First-principles data

1. As3SSbTe5 (R3m, no. 160): vdW-DF (remark: doubtful: it includes the strain energy of another functional's geometry) ΔE_f 0.08 eV/atom
2. Heusler Ru2SiTi: revPBE+D3 ΔE_f -1.01 eV/atom